With r2SCAN meta-GGA, we obtain for In6Rh4Y [I-42m] an energy of formation of -0.49 eV/atom. With HSE06 hybrid DFT, we obtain for substitutional chlorine on the oxygen site (Cl_O) in amorphous Ti33.33O66.67 (remark: this method failed its lab check; a learned potential made the glass; the carrier often lies away from the defect) a standard deviation over sites of the transition level above valence band (+1/-1) of 0.07 eV. Calculations on GaV8 [I4/mmm] with r2SCAN meta-GGA yield a states at the Fermi level of 0.98 per eV per atom. Calculations on conduction electrons in In5As3Se3 [Pmm2] with r2SCAN with spin–orbit coupling (remark: The undoped crystal's own electrons and holes change the coefficient by 10 μV/K or more up to 10¹⁸ per cm³ at 600 K and up to 10¹⁸ at 900 K, and the second set's often at heavier doping and lower temperature too. Those values hang on the gap, and on giving electrons and holes the same relaxation time. r2SCAN usually makes a gap too narrow. HSE06 gives these bands a gap of 0.85 eV) yield a Seebeck coefficient at 600 K (doping 1e+18 per cm³) of -261 μV/K and a Seebeck coefficient at 600 K (doping 1e+19 per cm³) of -113 μV/K. With OFR2, we obtain for La3CoSn [Pm-3m] (+0.8% biaxial strain in the (111) plane) a theoretical band gap of 0.00 eV. Calculations on PaTh2N3 [C2/m] with HSE06 hybrid DFT yield a theoretical band gap of 0.00 eV. With r2SCAN+rVV10, we obtain for a (021)-oriented surface of SOF2 [P2_1/c] a surface energy of 0.16 J/m2. With r2SCAN+rVV10, we obtain for monolayer BiOCl on W(111) a unrelaxed work of separation of 0.865 J/m², a spacing of 2.34 Å, a work function of the contact of 4.26 eV and a change of vacuum level on adding the sheet of -0.0950 eV. With r2SCAN+rVV10, we obtain for Ag2CaSiSe4 [I222] (remark: has imaginary modes) a most imaginary phonon frequency of -38 cm-1, a highest phonon frequency of 430 cm-1 and a highest longitudinal phonon frequency at gamma of 425 cm-1. With r2SCAN meta-GGA, we obtain for Bi3Na [P4/mmm] a contrast of the reflectance between polarisations at 633 nm of 19 points. With r2SCAN meta-GGA, we obtain for Al2Sr2SiO7 [P2_1] (remark: signs depend on the cell's orientation) a piezoelectric stress coefficient (e14) of -0.04 C/m², a piezoelectric stress coefficient (e16) of 0.00 C/m², a piezoelectric stress coefficient (e21) of 0.04 C/m², a piezoelectric stress coefficient (e22) of 0.05 C/m², a piezoelectric stress coefficient (e23) of 0.03 C/m² and a piezoelectric stress coefficient (e25) of 0.20 C/m². Calculations on GaInAu3Ag [P2_1/m] with r2SCAN meta-GGA yield a states at Fermi level with spin-orbit coupling of 0.26 per eV per atom.